First-principles data

| Formula | Symmetry | System | lab value | Theory | Result |
|---|---|---|---|---|---|
| Li2Al5H | I-4m2 | - | - | r2SCAN | formation energy from the elements -0.1 eV per atom |
| Al2PtFe3 | P-3m1 | - | - | PBE | calculated energy gap 0.0 eV |
| Al4As3Sb | I-42m | - | - | PET-OMAD-S (machine-learned potential) | shear modulus (VRH average) 34.72 GPa; VRH Young's modulus 87.78 GPa; c11 93.21 GPa; c12 46.40 GPa; c13 46.63 GPa; c33 92.77 GPa |
| Nb5B8F2 | P-3m1 | - | - | r2SCAN | minimum plasma frequency over all directions 0.45 eV; intraband plasma frequency maximised over crystal directions 6.50 eV; rms Fermi velocity 5.81 10⁵ m/s; resistivity × mean free path (ρλ) 11.4 10⁻¹⁶ Ω m²; ρ_0λ along the optimal transport axis 7.6 10⁻¹⁶ Ω m²; ρλ along the worst axis 705.3 10⁻¹⁶ Ω m² |
| RhAlO3 | R3m | temperature: 300, grain: 20 | - | Boltzmann equation in r2SCAN | isotropic average of the lattice thermal conductivity tensor at 300 K (Boltzmann transport, r2SCAN meta-GGA) 91.84 W/mK; lattice contribution to the thermal conductivity κ_lat (300 K, 20 nm grains, r2SCAN) 18.0 W/mK |
| Pt3B | C2/m | - | - | r2SCAN | mean atomic volume 14 Å3/atom |
| rutile VO2 | P4_2/mnm | - | - | r2SCAN | total magnetic moment per atom 0.3 μB per atom |
| TiHf2Si5As | Pmmn | - | - | r2SCAN | volumetric mass density 7.10 g/cm^3; E_hull (compound itself excluded from the hull) 40 meV atom⁻¹; cohesive energy of the solid 5.44 eV per atom; total density of states (TDOS) at E_F 0.16 per eV per atom |
| Li3NbO4 | Pmn21 | - | - | r2SCAN | calculated direct band gap 5.95 eV |
| FeCoBi2O6 | P4mm | double counting: following, kelvin: 600 | - | PBEsol+DMFT at 600 K, paramagnetic | charge gap of the paramagnetic DMFT solution 2.1 eV; largest long-lived local moment of the paramagnet along a single axis from dynamical mean-field theory 4.7 Bohr magnetons; largest unscreened (instantaneous) local moment along one axis within DMFT 4.70 Bohr magnetons |
| Al3Pt2 | P-3m1 | neutral Al-on-Pt antisite, cell size N_atoms = 30 | - | PBEsol | DOS near E_F (about ±0.4 eV) 0.190 states/eV per atom |
| NiVTe2 | Pmna | - | - | r2SCAN+rVV10 | maximum atomic magnetic moment μ_max 1.72 Bohr magnetons; magnetisation μ_0M 0.00 T; Fermi-level spin polarization magnitude 0.0 %; energy advantage of parallel spin alignment over the best alternative arrangement -48 meV per magnetic atom |
| hexagonal close-packed Os | - | - | density = 22.57 g/cm³ (hexagonal, 298 K), cohesive energy = 791 kJ/mol (sublimation enthalpy) | r2SCAN | volumetric mass density 22.54 g/cm^3; cohesive energy of the solid 8.12 eV per atom; total density of states (TDOS) at E_F 0.581 per eV per atom |
| NbCuBr5Cl | P1 | - | - | r2SCAN+D4 | total magnetic moment per atom 0.0 μB per atom |
| Mn5FeP3 | Ama2 | - | - | PBE | mean atomic volume 12 Å3/atom |
| AgScSe2 | R-3m | - | AgScSe2 (orthorhombic, AgErSe2 type, P212121): density = 5.33 g/cm³ (X-ray density) | r2SCAN | volumetric mass density 5.63 g/cm^3; E_hull (compound itself excluded from the hull) 14 meV atom⁻¹; cohesive energy of the solid 4.25 eV per atom |